Simulation summary

We ran r²SCAN on orthorhombic La₂Ti₂O₇ (Cmc2₁, no. 36) and found that its largest component of the Pockels tensor is 21.7 pm/V, its (n³r)_max is 261 pm/V and its largest n³r divided by the dielectric constant along the field is 4.85 pm/V.
We ran r²SCAN on lithium niobium oxide (LiNb₃O₈) (Cm, no. 8) and found that its largest component of the Pockels tensor is 13.2 pm/V, its (n³r)_max is 126 pm/V and its largest n³r divided by the dielectric constant along the field is 3.31 pm/V.
When copper zinc hafnium sulfide (Cu₂ZnHfS₄) (I-42m, no. 121) is calculated with r²SCAN, the largest component of the Pockels tensor is 2.87 pm/V, the (n³r)_max is 59.2 pm/V and the largest n³r divided by the dielectric constant along the field is 5.80 pm/V.
We ran r²SCAN on barium niobium tungsten oxide (Ba₄Nb₂WO₁₂) (R3m, no. 160) and found that its largest component of the Pockels tensor is 3.77 pm/V, its (n³r)_max is 38.2 pm/V and its largest n³r divided by the dielectric constant along the field is 0.83 pm/V.
When Ge (P4₃2₁2, no. 96) is calculated with r²SCAN, the largest component of the Pockels tensor is 0.07 pm/V, the (n³r)_max is 8.27 pm/V and the largest n³r divided by the dielectric constant along the field is 0.29 pm/V.
We ran r²SCAN and r²SCAN+rVV10 on Ag₂BeSiTe₄ (I-4, no. 82) and found that its largest component of the Pockels tensor is 5.57 pm/V, its (n³r)_max is 152 pm/V and its largest n³r divided by the dielectric constant along the field is 14.3 pm/V.
We ran r²SCAN on Y2Mo3O12 (P-421m) and found that its largest component of the Pockels tensor is 3.06 pm/V, its (n³r)_max is 17.7 pm/V and its largest n³r divided by the dielectric constant along the field is 2.16 pm/V.
When Sr₅(BO₃)₃Br (C222₁, no. 20) is calculated with r²SCAN, the largest component of the Pockels tensor is 0.28 pm/V, the (n³r)_max is 1.42 pm/V and the largest n³r divided by the dielectric constant along the field is 0.16 pm/V.
When strontium zinc tin sulfide (Sr₂ZnSnS₅) (Cmc2₁, no. 36) is calculated with r²SCAN, the largest component of the Pockels tensor is 1.52 pm/V, the (n³r)_max is 23.3 pm/V and the largest n³r divided by the dielectric constant along the field is 1.17 pm/V.
We ran r²SCAN on magnesium beryllium selenide (MgBe₂Se₃) (Cc, no. 9) and found that its largest component of the Pockels tensor is 0.76 pm/V, its (n³r)_max is 8.85 pm/V and its largest n³r divided by the dielectric constant along the field is 1.13 pm/V.
When CsClO₃ (R3m, no. 160) is calculated with r²SCAN, the largest component of the Pockels tensor is 2.66 pm/V, the (n³r)_max is 10.4 pm/V and the largest n³r divided by the dielectric constant along the field is 1.93 pm/V.
When Li₁₀B₁₄O₂₅Cl₂ (F23, no. 196) is calculated with r²SCAN, the largest component of the Pockels tensor is 0.45 pm/V, the (n³r)_max is 1.97 pm/V, the largest n³r divided by the dielectric constant along the field is 0.24 pm/V and the optical refractive index is 1.641.